First-principles data

We ran DFT-r2SCAN on barium indate (Ba2In2O5) (Pmm2, No. 25) and found that its unit-cell volume is 151.1 Å³ and its number of atoms in the cell is 9.

We ran DFT-r2SCAN on Ti4VIr3 (I4/mmm) and found that its unit-cell volume (16 atoms) is 234.5 Å³ and its volume per atom is 14.66 Å³.

When WPd3In2 (P4/mmm, No. 123) is calculated with DFT-r2SCAN, the unit-cell volume (6 atoms) is 99.33 Å³.

We ran MACE-MPA-0 (machine-learned potential) on Zr3TiGaAl3 (Pm, No. 6) and found that its unit-cell volume is 147.3 Å³ and its number of atoms in the cell is 8.

We ran DFT-r2SCAN on fcc silver and found that its unit-cell volume (4 atoms) is 69.41 Å³.

When SiGeO4 (P21/c, No. 14) is calculated with DFT (LDA), the unit-cell volume is 100.2 Å³ and the number of formula units Z is 2.

We ran DFT-r2SCAN on BeHf6N4 (R-3m, No. 166) and found that its unit-cell volume (hexagonal axes, 33 atoms) is 445.5 Å³.

We ran DFT-r2SCAN on wurtzite-derived orthorhombic zinc tin nitride (Pna21, No. 33) and found that its unit-cell volume is 215.5 Å³ and its number of formula units Z is 4.

When AlTi6O3 (I4mm, No. 107) is calculated with DFT-r2SCAN, the unit-cell volume is 249.8 Å³, the number of formula units Z is 2 and the volume per atom is 12.49 Å³.

We ran DFT-r2SCAN on CuSi2N3 (Imm2) and found that its unit-cell volume (12 atoms) is 116.8 Å³.

We ran DFT-r2SCAN on LaAuSn (P63mc, No. 186) and found that its unit-cell volume is 328.7 Å³ and its number of formula units Z is 4.

When Hf3ZrRu4 (C2/m, No. 12) is calculated with DFT-r2SCAN, the unit-cell volume is 542.5 Å³, the number of atoms in the cell is 32 and the volume per atom is 16.95 Å³.

We ran DFT-HSE06 on Ti4IrPd (P4/mmm, No. 123) and found that its unit-cell volume (6 atoms) is 93.03 Å³.

We ran r2SCAN+rVV10 on BaTaNbS6 (P3) and found that its unit-cell volume is 219.2 Å³, its number of formula units Z is 1 and its volume per atom is 24.35 Å³.

We ran SevenNet-0 (machine-learned potential) on Ga5Al2SbAs6 (R3m, No. 160) and found that its unit-cell volume (hexagonal axes, Z = 3) is 1033 Å³.

When Pt8SbP2 (C2/m, No. 12) is calculated with DFT-r2SCAN, the unit-cell volume is 355.0 Å³ and the number of atoms in the cell is 22.

When ZrTi2Ga4 (I4/mmm) is calculated with DFT-r2SCAN, the unit-cell volume is 231.6 Å³, the number of atoms in the cell is 14 and the volume per atom is 16.54 Å³.

When NaLiSeO4 (F-43m) is calculated with WC, the unit-cell volume is 532.3 Å³ and the number of atoms in the cell is 28.

We ran DFT-r2SCAN on CuNiTe3 (Cmc21, No. 36) and found that its unit-cell volume (Z = 4) is 445.2 Å³ and its volume per atom is 22.26 Å³.

When CsSbS2 (P21/c, No. 14) is calculated with DFT (LDA), the unit-cell volume is 477.6 Å³ and the number of formula units Z is 4.

When Cu4MnCdSn2S8 (Amm2, No. 38) is calculated with DFT (LDA), the unit-cell volume (Z = 2) is 632.8 Å³.

We ran r2SCAN+rVV10 on InGaSe3 (P31c) and found that its unit-cell volume is 1837 Å³ and its number of atoms in the cell is 70.

We ran DFT-r2SCAN on rubidium arsenate (Rb3AsO4) (Pnma, No. 62) and found that its unit-cell volume is 653.1 Å³, its number of formula units Z is 4 and its volume per atom is 20.41 Å³.

When Mg4GeSe5 (I4/m, No. 87) is calculated with DFT-r2SCAN, the unit-cell volume is 419.1 Å³, the number of formula units Z is 2 and the volume per atom is 20.95 Å³.